DFT results

| crystal | symmetry | functional | result | observed |
|---|---|---|---|---|
| La₃RuCu | C2/m | r²SCAN | ΔE_hull 70 meV per atom; atomization energy per atom 4.59 eV/atom; N(EF) 0.67 per eV per atom; bare electronic specific heat coefficient γ 7.90 mJ/(mol K²); crystallographic density Dx 7.19 g/cm^3 | - |
| La₃MgIn₁₂ | P4/mmm | r²SCAN | ΔE_hull 14 meV per atom; atomization energy per atom 3.10 eV/atom; N(EF) 0.43 per eV per atom; bare electronic specific heat coefficient γ 16.3 mJ/(mol K²); crystallographic density Dx 7.15 g/cm^3 | - |
| Ba₅Ti₄TaO₁₅ | Cmmm | r2SCAN+U | ΔE_hull 3 meV per atom; N(EF) 0.09 per eV per atom; bare electronic specific heat coefficient γ 5.5 mJ/(mol K²); crystallographic density Dx 6.60 g/cm^3; E_form (SOC) -3.401 eV/atom | - |
| Ba2Ni4CuSi4 | C2/m | r²SCAN | ΔE_hull 39 meV per atom; atomization energy per atom 4.62 eV/atom; N(EF) 0.60 per eV per atom; bare electronic specific heat coefficient γ 15.6 mJ/(mol K²); crystallographic density Dx 5.60 g/cm^3 | - |
| Na₂PaUSe₄ | P2/m | r2SCAN+rVV10 | ΔE_hull 13 meV per atom; atomization energy per atom 4.77 eV/atom; N(EF) 0.37 per eV per atom; bare electronic specific heat coefficient γ 6.96 mJ/(mol K²); crystallographic density Dx 6.72 g/cm^3; E_form (SOC) -1.518 eV/atom | - |
| Ni15SnSb4 | P4/mmm | r²SCAN | ΔE_hull 29 meV per atom; atomization energy per atom 4.26 eV/atom; N(EF) 0.82 per eV per atom; bare electronic specific heat coefficient γ 38.8 mJ/(mol K²); crystallographic density Dx 9.82 g/cm^3; E_form (SOC) -0.096 eV/atom | - |
| Cs3Cu2HgCl9 | P-3m1 | r2SCAN+U+rVV10 | ΔE_hull 53 meV per atom; N(EF) 0.25 per eV per atom; bare electronic specific heat coefficient γ 8.8 mJ/(mol K²); crystallographic density Dx 4.59 g/cm^3; E_form (SOC) -1.384 eV/atom | - |
| Sr₂RhIr₃Sb₄ | P-4m2 | r²SCAN | ΔE_hull 2 meV per atom; atomization energy per atom 4.71 eV/atom; N(EF) 0.42 per eV per atom; bare electronic specific heat coefficient γ 9.9 mJ/(mol K²); crystallographic density Dx 10.05 g/cm^3; E_form (SOC) -0.634 eV/atom | - |
| TiTaMo | C2/m | r²SCAN | ΔE_hull 7 meV per atom; atomization energy per atom 6.22 eV/atom; N(EF) 0.91 per eV per atom; bare electronic specific heat coefficient γ 6.42 mJ/(mol K²); crystallographic density Dx 10.76 g/cm^3; E_form (SOC) -0.129 eV/atom | - |
| La₂Pd₆Ga | P-3m1 | r²SCAN | ΔE_hull 13 meV per atom; atomization energy per atom 4.78 eV/atom; N(EF) 0.26 per eV per atom; bare electronic specific heat coefficient γ 5.58 mJ/(mol K²); crystallographic density Dx 9.56 g/cm^3 | - |
| Ca₂PtZn₅ | Cmcm | r²SCAN | ΔE_hull 61 meV per atom; atomization energy per atom 2.58 eV/atom; N(EF) 0.43 per eV per atom; bare electronic specific heat coefficient γ 8.16 mJ/(mol K²); crystallographic density Dx 6.53 g/cm^3; E_form (SOC) -0.422 eV/atom | - |
| MnNi₅ | Amm2 | r²SCAN | ΔE_hull 87 meV per atom; atomization energy per atom 4.46 eV/atom; N(EF) 0.89 per eV per atom; bare electronic specific heat coefficient γ 12.54 mJ/(mol K²); crystallographic density Dx 8.74 g/cm^3 | - |
| LaZr₂Ag | P4mm | r²SCAN | ΔE_hull 102 meV per atom; atomization energy per atom 4.58 eV/atom; N(EF) 0.83 per eV per atom; bare electronic specific heat coefficient γ 7.80 mJ/(mol K²); crystallographic density Dx 7.13 g/cm^3 | - |
| Ru₄Zn₃ | I4/mmm | r²SCAN | ΔE_hull 52 meV per atom; atomization energy per atom 4.28 eV/atom; N(EF) 0.59 per eV per atom; bare electronic specific heat coefficient γ 9.66 mJ/(mol K²); crystallographic density Dx 10.51 g/cm^3 | - |
| Ru₂SiB₂ | I4/mmm | r²SCAN | ΔE_hull 0.0 meV per atom; atomization energy per atom 6.39 eV/atom; N(EF) 0.17 per eV per atom; bare electronic specific heat coefficient γ 2.05 mJ/(mol K²); crystallographic density Dx 8.10 g/cm^3 | - |
| NiPt8 | I4/mmm | r²SCAN | ΔE_hull 30 meV per atom; atomization energy per atom 5.58 eV/atom; N(EF) 0.88 per eV per atom; bare electronic specific heat coefficient γ 18.72 mJ/(mol K²); crystallographic density Dx 19.78 g/cm^3; E_form (SOC) 0.001 eV/atom | - |
| Nb₂Mn₃Pd | Ama2 | r²SCAN | ΔE_hull 99 meV per atom; atomization energy per atom 4.54 eV/atom; N(EF) 1.00 per eV per atom; bare electronic specific heat coefficient γ 14.10 mJ/(mol K²); crystallographic density Dx 8.27 g/cm^3 | - |
| Ca₆Pd₂N | P2₁/c | r²SCAN | ΔE_hull 22 meV per atom; atomization energy per atom 3.47 eV/atom; N(EF) 0.49 per eV per atom; bare electronic specific heat coefficient γ 10.26 mJ/(mol K²); crystallographic density Dx 3.26 g/cm^3 | - |
| SrAu₂Ge₂ | I4/mmm | r²SCAN | ΔE_hull 0.0 meV per atom; atomization energy per atom 3.79 eV/atom; N(EF) 0.30 per eV per atom; bare electronic specific heat coefficient γ 3.55 mJ/(mol K²); crystallographic density Dx 9.70 g/cm^3; E_form (SOC) -0.521 eV/atom | density 9.89 g/cm³ (ThCr2Si2 type, X-ray density, X-ray diffraction) |
| La₃Ag₂Zn | P4/mmm | r²SCAN | ΔE_hull 2 meV per atom; atomization energy per atom 3.46 eV/atom; N(EF) 0.78 per eV per atom; bare electronic specific heat coefficient γ 11.04 mJ/(mol K²); crystallographic density Dx 7.08 g/cm^3 | - |
| Ni₂VTeSe₂ | P2₁/m | r2SCAN+rVV10 | ΔE_hull 64 meV per atom; atomization energy per atom 4.27 eV/atom; N(EF) 0.47 per eV per atom; bare electronic specific heat coefficient γ 6.66 mJ/(mol K²); crystallographic density Dx 6.23 g/cm^3; E_form (SOC) -0.495 eV/atom | - |
| YbH2 | Fm-3m | r²SCAN | ΔE_hull 0.0 meV per atom; atomization energy per atom 2.94 eV/atom; N(EF) 1.13 per eV per atom; bare electronic specific heat coefficient γ 7.98 mJ/(mol K²); crystallographic density Dx 8.19 g/cm^3; E_form (SOC) -0.727 eV/atom | YbH2 (Pnma): formation enthalpy -42.1 kcal/mol, or -0.609 eV/atom (298 K); YbH2 (β): density 8.02 g/cm³ (X-ray) |
| Sr19Cu19O41 | Cmmm | r²SCAN | ΔE_hull 24 meV per atom; atomization energy per atom 4.72 eV/atom; N(EF) 0.14 per eV per atom; bare electronic specific heat coefficient γ 25.3 mJ/(mol K²); crystallographic density Dx 5.72 g/cm^3 | - |
| Ni₇GaSb₂ | I4/mmm | r²SCAN | ΔE_hull 79 meV per atom; atomization energy per atom 4.18 eV/atom; N(EF) 0.53 per eV per atom; bare electronic specific heat coefficient γ 12.6 mJ/(mol K²); crystallographic density Dx 8.77 g/cm^3; E_form (SOC) -0.132 eV/atom | - |